Calculated properties

## L12 CrPt3 in Pm-3m, +1.5% biaxial strain in the (110) plane
MS2 results
net magnetic moment: 0.7 μB/atom
expt.: unstrained CrPt3 (Cu3Au type, Pm-3m): saturation moment per atom = 0.545 μB (0 K, ordered state)

## Hf6AuGa intermetallic in Pm-3
DFT (r2SCAN) results
net magnetic moment: 0.0 μB/atom

## lithium chromium bromide Li2CrBr4 in C2/m, (010) in-plane biaxial strain of +1.6%
vdW-DF-C09 results
net magnetic moment: 0.0 μB/atom

## C38H16Cl8O4S4 in P-1
r2SCAN+rVV10 results
net magnetic moment: 0.0 μB/atom

## barium indium tantalate in Fm-3m
hybrid DFT (HSE06) results
net magnetic moment: 0.0 μB/atom

## NbMn4Al8 intermetallic in I4/mmm
DFT-PBEsol results
net magnetic moment: 0.0 μB/atom

## BiCu(PO4)2 in P2_1/m
r2SCAN+U results
net magnetic moment: 0.0 μB/atom

## Ti2Cr4Si3C3 in C2/c
DFT (r2SCAN) results
net magnetic moment: 0.0 μB/atom

## GdCuZn2 intermetallic in Pnma
r2SCAN+rVV10 results
net magnetic moment: 1.9 μB/atom

## iron scandium aluminum oxide FeSc2AlO6 in P-6m2
hybrid DFT (HSE06) results
net magnetic moment: 0.0 μB/atom

## CoCrS2Br2, ultrathin sheet
DFT-PBEsol results
net magnetic moment: 0.5 μB/atom

## FeCr2O4 in Fd-3m
revPBE results
net magnetic moment: 0.3 μB/atom
expt.: saturation moment per atom = 0.11 μB (spinel)

## IrSbTe4 in Pca21
r2SCAN+rVV10 results
net magnetic moment: 0.0 μB/atom

## La8Co2In intermetallic in C2/m
DFT (r2SCAN) results
net magnetic moment: 0.0 μB/atom

## potassium lanthanum plutonium oxide K2LaPuO4 in P2/m
r2SCAN+U results
net magnetic moment: 0.0 μB/atom

## gadolinium aluminum hydride GdAlH6 in R-3m
PBEsol+D3 results
net magnetic moment: 0.9 μB/atom